Computed values

PET-MAD-S 1.6 (machine-learned potential) predicts that Ca2NF (#227) has a volume of the unit cell (Z = 16) of 985.4 Å³.

DFT (r2SCAN) gives Ba4TbO(BO3)3 (Cm) a volume of the conventional unit cell (36 atoms) of 583.6 Å³ and a volume per atom of 16.21 Å³.

GFN1-xTB (tight binding) gives In3GaN4 (I-42m) a cell volume of 256.9 Å³ and a number of formula units Z of 2.

r2SCAN+rVV10 predicts that V2CuTe4 (#12) has a volume of the conventional unit cell (Z = 2) of 325.6 Å³ and a volume per atom of 23.26 Å³.

DFT-PBEsol gives Pb2ZrBaO7 (#74) a cell volume (Z = 4) of 637.9 Å³.

PBEsol+D3(BJ) gives InGa2P3 (P3m1) a cell volume V of 129.5 Å³ and a number of atoms in the cell of 6.

DFT (r2SCAN) gives InSrP (#62) a unit-cell volume of 332.9 Å³ and a number of atoms in the cell of 12.

hybrid DFT (HSE06) predicts that Ru6WTi2Ta3 (#44) has a unit cell volume of 361.1 Å³, a number of atoms in the cell of 24 and a volume per atom of 15.05 Å³.

DFT-PBEsol predicts that pre-perovskite TiPbO3 has a cell volume V of 578.4 Å³ and a number of formula units Z of 8.

DFT (r2SCAN) gives WAsO4 (#38) (remark: doubtful: two programs disagree under PBEsol) a conventional cell volume of 187.9 Å³ and a number of atoms in the cell of 12.

r2SCAN+SOC predicts that Ti3TaHf2N6 (#155) has a unit-cell volume (hexagonal axes, Z = 3) of 374.4 Å³.

DFT (r2SCAN) predicts that Ra2GdBiO6 (Fm-3m) has a unit cell volume of 668.0 Å³ and a number of atoms in the cell of 40.

MACE-MPA-0 (machine-learned potential) predicts that GeSiO4 (Cmmm) has a cell volume of 106.5 Å³ and a number of atoms in the cell of 12.

PBE+D3 gives wurtzite InAs (#186) a unit-cell volume of 116.6 Å³ and a number of formula units Z of 2.

DFT (r2SCAN) predicts that Al2IrLi3 (#123) has a conventional cell volume (6 atoms) of 96.42 Å³ and a volume per atom of 16.07 Å³.

PET-MAD-S 1.6 (machine-learned potential) predicts that Al2Ta3Nb3 (#25) has a volume of the conventional unit cell of 139.7 Å³ and a number of formula units Z of 1.